Simulation summary

Compound; Space group; System; Theory; Remark; Substitutional energy [eV]
AcAuAsH; P3m1; Ni substituting for Au, 1 in 8; PET-OMat-S (machine-learned potential); -; -0.29
disodium tetraselenide; I-42d; bismuth-for-selenium substitution (Bi_Se) (4-fold site), 1 of 32 replaced; DFT-LDA; doubtful: it includes the strain energy of another functional's geometry; 1.00
RuAl2; I4/mmm; palladium-for-ruthenium substitution (Pd_Ru), 1 of 16 replaced; DFT (PBEsol); -; 0.44
Hg5Zn2Se7; P1; arsenic-for-selenium substitution (As_Se) (site 2 of 4), 1 of 14 replaced; SevenNet-0 (machine-learned potential); -; 0.70
Rb4KNaSb2; P-6m2; As substituting for Sb (next to 3 K and 8 Rb), 1 in 8; DFT (PBEsol); -; 0.33
In3GaP3As; Amm2; titanium-for-gallium substitution (Ti_Ga), 1 of 4 replaced; PET-OMat-S+D3(BJ) (machine-learned potential); -; 0.29
TaNi2Al5; I4/mmm; zirconium-for-tantalum substitution (Zr_Ta), 1 of 5 replaced; HSE06 hybrid DFT; doubtful: it includes the strain energy of another functional's geometry; -1.08
Sc6SnSe5; C2/m; aluminum-for-scandium substitution (Al_Sc) (site 1 of 2), 1 of 24 replaced; r2SCAN+rVV10; doubtful: it includes the strain energy of another functional's geometry; 2.73